{"compound": "AlGa4In", "space_group": "C2/m", "method": "r²SCAN", "states at the Fermi level per eV per atom of its element (In 5s)": 0.12, "states at the Fermi level per eV per atom of its element (In 5p)": 0.20, "states at the Fermi level per eV per atom of its element (Ga 4s)": 0.083, "states at the Fermi level per eV per atom of its element (Ga 4p)": 0.22, "states at the Fermi level per eV per atom of its element (Al 3p)": 0.20}
{"compound": "Zn4NiY5", "space_group": "P4/mmm", "method": "r²SCAN", "states at the Fermi level per eV per atom of its element (Y 4d)": 1.12, "states at the Fermi level per eV per atom of its element (Ni 3d)": 0.36, "states at the Fermi level per eV per atom of its element (Zn 3d)": 0.021}
{"compound": "La12AlGe5", "space_group": "Immm", "method": "r²SCAN", "states at the Fermi level per eV per atom of its element (La 5d)": 0.85, "states at the Fermi level per eV per atom of its element (La 4f)": 0.076, "states at the Fermi level per eV per atom of its element (Al 3p)": 0.19, "states at the Fermi level per eV per atom of its element (Ge 4s)": 0.011, "states at the Fermi level per eV per atom of its element (Ge 4p)": 0.16}
{"compound": "SnPdNiLaAs", "space_group": "P4/nmm", "method": "r²SCAN", "states at the Fermi level per eV per atom of its element (As 4s)": 0.059, "states at the Fermi level per eV per atom of its element (As 4p)": 0.26}